Computed values

Au4 La1 Sb1 (F-43m, no. 216) was studied in r2SCAN, where its Vzz at the La nucleus equals 0.00 ×10²¹ V/m² and its Vzz at the Sb nucleus equals 0.00 ×10²¹ V/m².
As4 S9 Sr3 (Pna2_1, no. 33) was studied in r2SCAN, where its electron effective mass along [001] equals 0.62 mₑ, its conduction-band effective mass along b equals 3.6 mₑ and its effective electron mass in the a direction equals 5.8 mₑ.
Se3 Ta2 (P2_1/m, no. 11) (under biaxial strain of -3% in the (010) plane, other dimensions fixed) was studied in r2SCAN, where its mean nearest-neighbor separation equals 2.547 angstrom, its minimum first-shell distance around Se equals 2.492 angstrom and its longest Se–X distance (X = first-shell neighbor) equals 2.890 angstrom.
Within r2SCAN, Cu3 Fe2 Mg1 O8 (R-3m, no. 166) is found to have a formation energy per atom of -1.37 eV/atom.
A Sn_{Co} center (site 1 of 2) in orthorhombic Co2Si (1 out of 16) was studied in r2SCAN (remark: doubtful: it includes the strain energy of another functional's geometry), where its energy of substitution equals 2.47 eV.
Within r2SCAN, TiVS3 (P21/m) is found to have a shear modulus G of 47 GPa and an elastic modulus of 115 GPa.
O1 Sc2 Zr1 (Cmmm, no. 65) was studied in r2SCAN, where its Sc–O nearest-neighbor distance equals 2.17 angstrom and its Zr–O nearest-neighbor distance equals 2.42 angstrom.
Within r²SCAN+rVV10, ordered Cs0.5K0.5AuTe (P-3m1, no. 164) is found to have an interband imaginary permittivity ε″ at 0.5 eV of 14, an interband imaginary permittivity ε″ at 0.75 eV of 7.8, an interband imaginary permittivity ε″ at 1 eV of 5.7, an interband imaginary permittivity ε″ at 1.25 eV of 4.5, an interband imaginary permittivity ε″ at 1.5 eV of 3.9 and an interband imaginary permittivity ε″ at 2 eV of 3.4.
Within DD-RSH-CAM with spin-orbit coupling, CdZnO2 (Pna21) is found to have a theoretical band gap of 2.47 eV.
Within r²SCAN+SOC, electrons in Ba2LuNbO6 (Fm-3m) is found to have a Seebeck coefficient at 300 K and a carrier concentration of 1e+18 cm⁻³ of -663 uV/K, a Seebeck coefficient at 300 K and a carrier concentration of 1e+19 cm⁻³ of -465 uV/K, a Seebeck coefficient at 300 K and a carrier concentration of 1e+20 cm⁻³ of -272 uV/K and a Seebeck coefficient at 300 K and a carrier concentration of 1e+21 cm⁻³ of -93 uV/K.
The (20-1) surface of Au3SbSe2S2 (C2) was studied in r²SCAN+rVV10, where its surface EA (semi-local DFT) equals 4.98 eV and its surface ionisation potential from a semi-local functional equals 5.76 eV.
Mn1 O6 Pt1 Te1 (P-31c, no. 163) was studied in HSE06, where its largest unsigned sphere-projected magnetic moment among manganese sites equals 4.32 μ_B.
Within HSE06, Y3AlO6 (Cmc21) (wavelength: 589) is found to have a refractive index n at 589 nm from the HSE06 band structure of 1.86 and a birefringence at 589 nm from the HSE06 band structure of 0.017.
Within r²SCAN+rVV10+SOC, Sn1 Zn2 Zr2 (Cmmm, no. 65) is found to have a formation energy per atom of -0.46 eV/atom.
Cl_{S}-H_{i} in 2H-WS2 was studied in r2SCAN, where its metastable double donor level (2+/+) above Ev equals 0.29 eV and its metastable donor level (+/0) above Ev equals 0.12 eV.
Within r2SCAN, an In2 Sn1 Sr1 Zn1(100) slab (I4mm, no. 107) (thickness t = 4.7 Å) is found to have an electron work function of 3.98 eV.